{"formula": "TaHf2C2", "sg": "R-3m", "xc": "r²SCAN", "cell volume (hexagonal axes) [Å³]": 210.9, "number of atoms in the cell": 15}
{"formula": "LiZr₅", "sg": "P4/mmm", "xc": "MACE-MPA-0 (machine-learned potential)", "cell volume (Z = 1) [Å³]": 134.4}
{"formula": "BaCu2Si2N", "sg": "I4/mmm", "xc": "vdW-DF3-opt2", "cell volume [Å³]": 198.2, "number of formula units Z": 2, "volume per atom [Å³]": 16.52}
{"formula": "germanium monoxide (GeO)", "sg": "Fm3̄m", "xc": "MACE-MPA-0 (machine-learned potential)", "cell volume (8 atoms) [Å³]": 109.6, "volume per atom [Å³]": 13.70}
{"formula": "2H-molybdenum diselenide", "xc": "r2SCAN+D3", "cell volume [Å³]": 122.8, "number of formula units Z": 2, "volume per atom [Å³]": 20.47}
{"formula": "MgMn", "sg": "Pm3̄m", "xc": "r2SCAN+rVV10", "remark": "not the ground state", "cell volume (2 atoms) [Å³]": 35.99}
{"formula": "β-selenium tetrachloride", "xc": "DFT-LDA", "cell volume (Z = 16) [Å³]": 1926}
{"formula": "TaRh2Ga", "sg": "P4/mmm", "xc": "PET-MAD-S 1.6 (machine-learned potential)", "cell volume [Å³]": 58.36, "number of formula units Z": 1}
{"formula": "cadmium diphosphide (CdP₂)", "sg": "I4₁22", "xc": "r2SCAN+rVV10", "cell volume [Å³]": 264.5, "number of formula units Z": 4}
{"formula": "Os₉O₁₀", "sg": "P1̄", "xc": "GGA-PBEsol", "cell volume [Å³]": 215.5, "number of atoms in the cell": 19}
{"formula": "Yb₄As₂O", "sg": "I4/mmm", "xc": "r²SCAN", "cell volume (Z = 2) [Å³]": 307.0, "volume per atom [Å³]": 21.93}
{"formula": "AlGa₄InSb₆", "sg": "Pmm2", "xc": "r²SCAN", "cell volume (Z = 1) [Å³]": 359.9}